First-principles data

Compound; Symmetry; Functional; Reflection dip wavelength λ_dip [nm]; R at the reflectance dip [%]
Ti₃TaNi₁₂; P4/mmm; r²SCAN; 540; 61
Mn₂Co₂RhPtAl₂; P-4m2; r²SCAN; 430; 45
CuZn₂In; P2₁/m; r²SCAN; 670; 78
YPt₂In₃; P6/mmm; r²SCAN; 600; 44
Y₈BTe₄Se₃; R-3m; r2SCAN+rVV10; 410; 21
Zr2Ru3Ga2; C2/m; r²SCAN; 510; 49
ScTaNi4Al2; P4/mmm; r²SCAN; 670; 37
La3Pd20Ge6; Fm-3m; r²SCAN; 500; 42
Zr3Ga2; P4/mbm; r²SCAN; 480; 39
Sr3Pd4Ga4; I-43m; r²SCAN; 520; 38
Sc₂InTe₄; Cmcm; r2SCAN+rVV10; 740; 38
Sr₂RhP; R3m; r2SCAN+rVV10; 580; 40
Nb₂Rh₉Cu; P4/mmm; r²SCAN; 580; 65
La5Sn2P2; Cmce; r2SCAN+rVV10; 560; 39
LaAgAu; P-6m2; r²SCAN; 560; 55
Sc₂Pd₆Al; R-3m; r²SCAN; 700; 53
MgCu4; I4/m; r²SCAN; 420; 40
Sc4Ni2PdZn; R-3m; r²SCAN; 420; 35
HfCo₄Ru; F-43m; r²SCAN; 530; 53
BaCu₄SbAs₂; P4/mmm; r²SCAN; 470; 25
V₆Mo₅Ru; Immm; r²SCAN; 450; 56
CaMgGa; P-62m; r²SCAN; 540; 58
Ba₂NiSbN; P4/mmm; r2SCAN+rVV10; 490; 31
SrCaAu₁₀; Pmmm; r²SCAN; 690; 61